[DFT (r2SCAN)] orthorhombic RhGaGe (Ima2, orthorhombic): unscreened plasma energy of free electrons = 6.06 eV, least unscreened plasma energy over polarisations = 4.99 eV, lowest plasmon = 17.36 eV, plasmonic quality −ε1/ε2 at 633 nm = 0.59, sunlight absorbed by an opaque piece = 36 %, daylight through a 10 nm film = 32 %